Simulation summary

HfSeTe in P6_3mc, No. 186 was studied in r2SCAN+rVV10, where its unit cell volume (6 atoms) equals 169.1 Å³. Within PET-MAD-S 1.6 (machine-learned potential), FrRbK2OI2 in I4mm, No. 107 is found to have a unit cell volume of 567.4 Å³ and a number of formula units Z of 2. Within DFT-HSE06, SrCu2SiSSe3 in P1 is found to have a cell volume V of 185.3 Å³ and a number of formula units Z of 1. AlB2-type TbB2 was studied in B3LYP, where its cell volume equals 37.44 Å³ and its number of atoms in the cell equals 3. Within DFT-r2SCAN, GdBiO3 in P4_2/m, No. 84 is found to have a unit cell volume of 1082 Å³ and a number of formula units Z of 12. Pb2MgWO6 in Pa-3 was studied in DFT-r2SCAN, where its unit cell volume (Z = 4) equals 511.6 Å³ and its volume per atom equals 12.79 Å³. ZrSi in Cmmm, No. 65 was studied in DFT-PBEsol, where its unit cell volume equals 69.83 Å³ and its number of atoms in the cell equals 4. Li2TiF6 in P-31m, No. 162 was studied in rev-vdW-DF2, where its conventional cell volume equals 93.59 Å³ and its number of formula units Z equals 1. Within r2SCAN+rVV10, C12H16N2O12 in P-1, No. 2 is found to have a unit-cell volume of 359.9 Å³ and a number of atoms in the cell of 42. AuAg3 in Pmmn, No. 59 was studied in PET-OMat-S (machine-learned potential), where its unit-cell volume equals 142.6 Å³ and its number of formula units Z equals 2. Within DFT-PBE, Ta2CSe in P-6m2 is found to have a volume of the unit cell of 57.84 Å³ and a number of atoms in the cell of 4. YNi8Si3 in C2/c, No. 15 was studied in DFT-r2SCAN, where its cell volume (Z = 4) equals 575.5 Å³.